DFT results

r2SCAN gives tetragonal PtAuSn4 [P4/mmm, no. 123] an E_hull of 42 meV/atom, an atomisation energy per atom of 3.92 eV/atom, a D(EF) of 0.39 per eV per atom, a band-structure Sommerfeld coefficient γ_band of 5.52 mJ/(mol K²), a theoretical density of 9.99 g/cc and a formation enthalpy with spin-orbit coupling of -0.220 eV/atom.

r2SCAN+rVV10 gives orthorhombic Sr6IrPt [Amm2, no. 38] an E_hull of 29 meV/atom, an atomisation energy per atom of 3.50 eV/atom, a D(EF) of 0.60 per eV per atom, a band-structure Sommerfeld coefficient γ_band of 11.36 mJ/(mol K²), a theoretical density of 5.18 g/cc and a formation enthalpy with spin-orbit coupling of -0.299 eV/atom.

PET-MAD, harmonic, on a structure that the potential relaxed and DFT didn't predicts that orthorhombic La3Si3Sb [Cmcm, no. 63] has an upper edge divided by lower edge of the lowest-frequency gap in the phonon spectrum computed with a machine-learning force field (1 without a gap) of 1.32, a zero-point energy from a machine-learned potential of 27.0 meV/atom and a vibrational contribution to the entropy at T = 298 K (ML potential) of 264.6 J/(mol K).

r2SCAN predicts that melt-quenched amorphous FeCoP (atomic ratio Fe:Co:P = 69:7:24) (remark: a learned potential made the glass) has a vibrational entropy at 300 K of 3.38 k_B per atom and a zero-point energy of 40.4 meV/atom.